formula, symmetry, functional, result
Ga6PAs5, P3m1, GGA-PBEsol, unit cell volume 266.9 Å³; number of formula units Z 1
Ti3SiO8, C2/m, GFN1-xTB (tight binding), unit cell volume (24 atoms) 214.0 Å³
C12H10Cl2HgN2, P-1, r²SCAN+rVV10, unit cell volume 598.9 Å³; number of formula units Z 2
V3CuO8, Cm, r²SCAN, unit cell volume (24 atoms) 295.9 Å³
ZnCd2O3, Imm2, r²SCAN, unit cell volume (Z = 2) 175.4 Å³; volume per atom 14.62 Å³
BN, P-6m2, r²SCAN+rVV10, unit cell volume (4 atoms) 34.96 Å³; volume per atom 8.741 Å³
CH3SBr, P2_1, r²SCAN+D4, unit cell volume 182.4 Å³; number of atoms in the cell 12
Zn7Cd16PbSe16S8, Pm, HSEsol, unit cell volume (48 atoms) 1214 Å³
ZnLiPdCa, R3m, r²SCAN, "unit cell volume (hexagonal axes, Z = 3) 244.6 Å³; volume per atom 20.39 Å³"
AlCu5, P-62m, GGA-PBEsol, unit cell volume (6 atoms) 70.63 Å³; volume per atom 11.77 Å³
PbZrSr2O6, Fm-3m, MACE-MPA-0 (machine-learned potential), unit cell volume (40 atoms) 607.9 Å³
ZnPtY2, Amm2, PET-OMAD-S (machine-learned potential), unit cell volume (8 atoms) 174.8 Å³
BaLu3, P4/mmm, PET-MAD-S 1.6 (machine-learned potential), unit cell volume (4 atoms) 134.1 Å³; volume per atom 33.52 Å³
HgMg4S5, R-3m, GGA-PBEsol, unit cell volume (hexagonal axes) 542.2 Å³; number of atoms in the cell 30
ZnMg3Ba4Ge4, Imm2, r²SCAN, unit cell volume 723.1 Å³; number of formula units Z 2
Ag3TlO3, I4_132, r²SCAN, unit cell volume (56 atoms) 1113 Å³
Pb2FeLa6, Fm-3m, r²SCAN, unit cell volume (36 atoms) 1137 Å³
AlRh2Ca2, C2/c, r²SCAN, unit cell volume 414.6 Å³; number of atoms in the cell 20
CuKS, Pnma, r²SCAN+rVV10, unit cell volume 343.2 Å³; number of formula units Z 4
OsRuTe4, P2_12_12_1, r²SCAN+rVV10, unit cell volume 539.3 Å³; number of formula units Z 4
AlLaO3, P3m1, MACE-MPA-0 (machine-learned potential), unit cell volume (15 atoms) 191.3 Å³
Rh7Y2P4, Pmn2_1, r²SCAN, unit cell volume (Z = 2) 399.6 Å³
MnP-type MoAs, -, optPBE-vdW, unit cell volume 134.2 Å³; number of atoms in the cell 8
Ta2ZrB3, P-3m1, GGA-PBEsol, unit cell volume 75.61 Å³; number of atoms in the cell 6; volume per atom 12.60 Å³
PbHfBa2O6, P4/mmm, GGA-PBEsol, unit cell volume 149.9 Å³; number of formula units Z 1
HfZrCoSi2, C2/m, r²SCAN, unit cell volume 312.1 Å³; number of formula units Z 4
MgTa2Zr, P4mm, WC, unit cell volume 77.78 Å³; number of formula units Z 1
PbSi5C3Ge3, P3m1, GFN1-xTB (tight binding), unit cell volume (Z = 1) 212.8 Å³; volume per atom 17.74 Å³
GaAl2Zr6N3, C2/m, HSEsol, unit cell volume 380.6 Å³; number of atoms in the cell 24
InN, P-6m2, TPSS, unit cell volume (2 atoms) 26.66 Å³; volume per atom 13.33 Å³
Ag, Fm-3m, AM05, unit cell volume (4 atoms) 66.62 Å³; volume per atom 16.65 Å³
TaSn2ScO6, Amm2, r²SCAN, unit cell volume (Z = 2) 278.1 Å³; volume per atom 13.90 Å³